Computed values

the aluminum arsenide (110)/zinc germanium arsenide (110) interface was studied in hybrid DFT (HSE06) (remark: not checked against measurements), where its valence band offset (AlAs relative to ZnGeAs2) equals -0.60 eV and its conduction band offset (AlAs relative to ZnGeAs2) equals 0.34 eV. Within mTASK, C4H10Se (space group P21) (at a pressure of 1 GPa) is found to have a m_e* of 1.61 m0. LaS3Sb (space group Pnma) was studied in r2SCAN shifted to the HSE06 gap, where its n(0) equals 3.15, its high-frequency dielectric constant ε_∞ equals 9.94, its index of refraction n for 589 nm light equals 3.76, its long-wavelength Δn equals 0.274, its birefringence at a wavelength of 589 nm equals 0.317 and its E_onset (direct absorption, α = 1/μm) equals 1.82 eV. Within r2SCAN+rVV10, Sb2Se2Te (space group R-3m) is found to have a calculated band gap E_g of 0.51 eV. BrClLuScSe2 (space group Pmm2) (at the lattice parameters of LuScS2BrCl) was studied in TASK, where its calculated direct gap E_g,dir equals 2.451 eV. Mn2VF8 (space group I-42m) was studied in r2SCAN+U, where its effective density of states in the valence band at 300 K equals 3.5e+20 per cm³, its separation of the two highest valence bands in the VBM spin channel equals 0.11 eV and its ΔE to VB top of opposite spin equals 2.50 eV. Within optB88-vdW, HI2Y (space group P63/mmc) is found to have a Voigt–Reuss–Hill shear modulus of 17.32 GPa, an E_Hill of 43.37 GPa, a single-crystal elastic constant C11 of 84.85 GPa, a single-crystal elastic constant C12 of 22.54 GPa and a single-crystal elastic constant C13 of 9.31 GPa. Ba6O3NF2 (space group C2/m) was studied in DFT (r2SCAN), where its CIELAB lightness L* equals 34, its colour parameter a* equals -1, its yellowness (b*) equals -5 and its C*_ab equals 5.